Calculated properties

zinc blende AlAs; GFN1-xTB (tight binding); unit-cell volume (Z = 4): 173.7 Å³
Rb2PbCl4 (C2/m); WC; unit-cell volume (Z = 2): 441.2 Å³; volume per atom: 31.51 Å³
TiMnRhGe (#216); revPBE0; unit cell volume: 210.5 Å³; number of formula units Z: 4
CoCN2 (P63/mmc); DFT (r2SCAN); volume of the conventional unit cell: 70.81 Å³; number of atoms in the cell: 8; volume per atom: 8.851 Å³
BiBr3 (#148); r2SCAN+D3(BJ); unit-cell volume (hexagonal axes): 854.2 Å³; number of atoms in the cell: 24; volume per atom: 35.59 Å³
KAgPtF6 (#163); DFT (r2SCAN); volume of the unit cell: 272.0 Å³; number of formula units Z: 2
LaYAl2O6 (#155); DFT (r2SCAN); unit cell volume (hexagonal axes, 30 atoms): 315.8 Å³
CrAm2TaO6 (#12); r2SCAN+U; cell volume (20 atoms): 244.8 Å³; volume per atom: 12.24 Å³
Mn2O(CO3) (#9); r2SCAN+U; cell volume V: 338.0 Å³; number of atoms in the cell: 28
Ni3Pt2Ga2 (C2/m); DFT (r2SCAN); unit cell volume: 182.0 Å³; number of formula units Z: 2
Ag7In (Fmmm); hybrid DFT (HSE06); unit cell volume: 581.6 Å³; number of formula units Z: 4
full-Heusler MnFe2Si; DFT (LDA); unit cell volume: 164.4 Å³; number of formula units Z: 4; volume per atom: 10.27 Å³
TiVGe (#139); DFT (r2SCAN); volume of the conventional unit cell (Z = 4): 179.8 Å³
Ta5Nb2Te (P4/nmm); DFT (r2SCAN); unit cell volume: 313.4 Å³; number of atoms in the cell: 16; volume per atom: 19.59 Å³
Ti2ZnAl (#123); DFT (PBEsol); volume of the conventional unit cell: 61.08 Å³; number of atoms in the cell: 4
mu-Nb7Co6; SevenNet-0 (machine-learned potential); unit-cell volume (hexagonal axes, Z = 3): 566.3 Å³; volume per atom: 14.52 Å³
Y6C3Se2S (C2/m); DFT (r2SCAN); conventional cell volume (Z = 2): 475.8 Å³
LaIn5 (#65); r2SCAN+rVV10; unit-cell volume: 314.3 Å³; number of atoms in the cell: 12
Ti2ZnSb3 (#137); DFT (r2SCAN); volume of the unit cell: 243.2 Å³; number of atoms in the cell: 12
Ba2Tl3Sn (#8); DFT (r2SCAN); unit-cell volume: 414.7 Å³; number of atoms in the cell: 12
GeTa3C3Sn (#38); hybrid DFT (HSE06); unit cell volume (Z = 2): 267.7 Å³; volume per atom: 16.73 Å³
HfCO4 (P1); r2SCAN+rVV10; conventional cell volume: 1006 Å³; number of formula units Z: 13
K3Ac3SnS8 (#166); r2SCAN+rVV10; unit-cell volume (hexagonal axes, Z = 3): 1404 Å³
PbZrO3 (#148); mBEEF (remark: doubtful: it relaxed to a cell whose proportions differ from the given one's by over 8%); unit cell volume (hexagonal axes): 545.4 Å³; number of atoms in the cell: 30